Computed values

We ran GGA-PBE on sodium trithiophosphate (Na$_{3}$POS$_{3}$) (No. 36) and found that its formation energy per atom is -1.24 eV atom⁻¹.

When InZrS$_{2}$ (indium zirconium sulfide) (No. 166) is calculated with r²SCAN, the crystal density is 4.68 g/cm³, the E$_{hull}$ (compound itself excluded from the hull) is 58 meV/atom, the cohesive energy per atom is 4.79 eV atom⁻¹ and the electronic DOS g(E$_{F}$) is 0.50 per eV per atom.

We ran r²SCAN on LuRuGe (lutetium ruthenium germanide) (No. 189) and found that its bulk modulus is 149 GPa.

We ran MACE-MPA-0 (machine-learned potential) on TiRu$_{3}$Nb$_{2}$ intermetallic (No. 164) and found that its lowest optical phonon frequency at Γ (imaginary shown as negative) is 79.71 cm^-1.